{"compound": "ordered BiTa0.5Nb0.5O4", "space_group": "P2", "method": "MACE-MPA-0 (machine-learned potential)", "transverse sound velocity vt of the polycrystalline aggregate [km s⁻¹]": 2.333, "Debye temperature from elastic constants [K]": 322.6}
{"compound": "InGa2P2Sb", "space_group": "Imm2", "method": "PET-MAD-S 1.6 (machine-learned potential)", "transverse sound velocity vt of the polycrystalline aggregate [km s⁻¹]": 2.627, "Debye temperature from elastic constants [K]": 299.8}
{"compound": "V2Co", "space_group": "Fmmm", "method": "PBEsol", "transverse sound velocity vt of the polycrystalline aggregate [km s⁻¹]": 3.036, "Debye temperature from elastic constants [K]": 446.7}
{"compound": "GdCoBC", "space_group": "Cc", "method": "PET-OMat-S (machine-learned potential)", "transverse sound velocity vt of the polycrystalline aggregate [km s⁻¹]": 2.921, "Debye temperature from elastic constants [K]": 412.2}
{"compound": "Rb2AuCuSe2", "space_group": "C2/m", "method": "SG4", "transverse sound velocity vt of the polycrystalline aggregate [km s⁻¹]": 1.181, "Debye temperature from elastic constants [K]": 121.2}
{"compound": "BaCaMo4O8", "space_group": "Amm2", "method": "PET-OMat-S (machine-learned potential)", "remark": "doubtful: it relaxed to a cell whose proportions differ from the given one's by over 8%", "transverse sound velocity vt of the polycrystalline aggregate [km s⁻¹]": 3.208, "Debye temperature from elastic constants [K]": 447.9}
{"compound": "CuGaTeSe", "space_group": "Cc", "method": "PBEsol", "transverse sound velocity vt of the polycrystalline aggregate [km s⁻¹]": 2.199, "Debye temperature from elastic constants [K]": 253.4}
{"compound": "YNiB2", "space_group": "Amm2", "method": "PBEsol", "transverse sound velocity vt of the polycrystalline aggregate [km s⁻¹]": 3.429, "Debye temperature from elastic constants [K]": 481.6}
{"compound": "ordered Al0.5In0.5GaS2Se", "space_group": "P1", "method": "SevenNet-0+D3(BJ) (machine-learned potential)", "transverse sound velocity vt of the polycrystalline aggregate [km s⁻¹]": 2.029, "Debye temperature from elastic constants [K]": 237.0}
{"compound": "Ba2Li2CoO2Se2", "space_group": "I4/mmm", "method": "PBEsol", "transverse sound velocity vt of the polycrystalline aggregate [km s⁻¹]": 2.637, "Debye temperature from elastic constants [K]": 331.9}
{"compound": "RuPt6Ni", "space_group": "P4/mmm", "method": "PBEsol", "transverse sound velocity vt of the polycrystalline aggregate [km s⁻¹]": 2.320, "Debye temperature from elastic constants [K]": 319.5}
{"compound": "Co2Cu2Al", "space_group": "I4/mmm", "method": "PBEsol", "transverse sound velocity vt of the polycrystalline aggregate [km s⁻¹]": 3.032, "Debye temperature from elastic constants [K]": 453.0}
{"compound": "In2Al2PSb3", "space_group": "Pmm2", "method": "MACE-MPA-0 (machine-learned potential)", "transverse sound velocity vt of the polycrystalline aggregate [km s⁻¹]": 2.165, "Debye temperature from elastic constants [K]": 231.9}
{"compound": "ordered In0.25Sc0.75N", "space_group": "Imm2", "system": "on the lattice of GaSc3N4", "method": "PBEsol", "transverse sound velocity vt of the polycrystalline aggregate [km s⁻¹]": 3.198, "Debye temperature from elastic constants [K]": 461.4}
{"compound": "V6MnCo", "space_group": "Cmmm", "system": "Cmmm order", "method": "MACE-MPA-0 (machine-learned potential)", "transverse sound velocity vt of the polycrystalline aggregate [km s⁻¹]": 2.938, "Debye temperature from elastic constants [K]": 423.3}
{"compound": "ordered Mo0.5W0.5Pt4", "space_group": "P4/m", "method": "EAM (force field)", "transverse sound velocity vt of the polycrystalline aggregate [km s⁻¹]": 1.476, "Debye temperature from elastic constants [K]": 200.1}
{"compound": "La4Pt4MgCd", "space_group": "C2/m", "method": "PET-MAD-S 1.6 (machine-learned potential)", "transverse sound velocity vt of the polycrystalline aggregate [km s⁻¹]": 1.348, "Debye temperature from elastic constants [K]": 157.2}
{"compound": "Sr2CaPbS4", "space_group": "P2/m", "method": "PBEsol", "transverse sound velocity vt of the polycrystalline aggregate [km s⁻¹]": 2.748, "Debye temperature from elastic constants [K]": 309.0}
{"compound": "ordered Mg0.25Cd0.25Zn0.5S", "space_group": "Amm2", "method": "PBEsol", "transverse sound velocity vt of the polycrystalline aggregate [km s⁻¹]": 2.504, "Debye temperature from elastic constants [K]": 301.9}
{"compound": "Ba3In2As2P2", "space_group": "C2", "method": "MACE-MPA-0+D3(BJ) (machine-learned potential)", "transverse sound velocity vt of the polycrystalline aggregate [km s⁻¹]": 2.066, "Debye temperature from elastic constants [K]": 219.4}
{"compound": "ordered Mg0.5Zn0.5ZrBi", "space_group": "Imma", "method": "PET-OMAD-S (machine-learned potential)", "transverse sound velocity vt of the polycrystalline aggregate [km s⁻¹]": 1.861, "Debye temperature from elastic constants [K]": 216.7}
{"compound": "YCoNi3Sn", "space_group": "P2/m", "method": "PET-OMat-S (machine-learned potential)", "transverse sound velocity vt of the polycrystalline aggregate [km s⁻¹]": 2.752, "Debye temperature from elastic constants [K]": 369.7}
{"compound": "Li3AlP2", "space_group": "Ibam", "method": "PBEsol", "transverse sound velocity vt of the polycrystalline aggregate [km s⁻¹]": 3.518, "Debye temperature from elastic constants [K]": 462.7}
{"compound": "Ta3Pd", "space_group": "Cmmm", "method": "PBEsol", "transverse sound velocity vt of the polycrystalline aggregate [km s⁻¹]": 2.026, "Debye temperature from elastic constants [K]": 265.3}